Calculated properties

1. zinc diazide [P2<sub>1</sub>/c, no. 14], (001) slab, N termination above N, N (out of 3 N), N, 2 N (out of 3 N), Zn and N, from the bulk band edges: r2SCAN+rVV10 valence band maximum below the vacuum level 7.36 eV
2. AlInCu<sub>2</sub>S<sub>4</sub> [I-42m, no. 121], (100) slab, 13.5 Å thick film: WC valence band maximum below the vacuum level 4.64 eV